DFT-PBE gives 3R-copper scandium oxide a conventional cell volume (hexagonal axes, 12 atoms) of 157.2 Å³. r²SCAN+rVV10 predicts that Cs3AuPb4 [P-4m2] has a volume of the unit cell of 356.2 Å³ and a number of formula units Z of 1. r²SCAN+rVV10 gives Tl2Pb2O3 [I213] a cell volume V of 656.3 Å³ and a number of atoms in the cell of 28. DFT-r2SCAN gives Y3C2Sb [P63/mmc] a unit cell volume of 244.8 Å³ and a number of formula units Z of 2. DFT-r2SCAN gives SrAu2SnS4 [I222] a unit cell volume of 413.4 Å³, a number of formula units Z of 2 and a volume per atom of 25.83 Å³. r²SCAN+rVV10 gives CsI3Pd [Pm-3m, cubic] a unit-cell volume (Z = 1) of 176.1 Å³ and a volume per atom of 35.21 Å³. DFT-r2SCAN gives Sr2AgCuS2F2 [P-4m2] a unit-cell volume (Z = 1) of 143.2 Å³ and a volume per atom of 17.90 Å³. DFT-HSE06 gives pyrite iron disulfide [Pa-3, cubic] a conventional cell volume (Z = 4) of 159.4 Å³. DFT-PBE predicts that C2MoSe2Ti3 [P3m1, trigonal] has a volume of the unit cell (Z = 1) of 108.8 Å³. DFT-r2SCAN predicts that Ca2CuIrN [P4/mmm, tetragonal] has a unit cell volume (Z = 1) of 93.00 Å³ and a volume per atom of 18.60 Å³. DFT-r2SCAN predicts that GaGdO2 [P2/m, monoclinic] has a volume of the unit cell (16 atoms) of 268.3 Å³. PET-MAD-S 1.6 (machine-learned potential) gives Mo2Si4TiZr [Pm, monoclinic] (remark: doubtful: it relaxed to a cell whose proportions differ from the given one's by over 8%) a volume of the unit cell of 119.9 Å³ and a number of formula units Z of 1.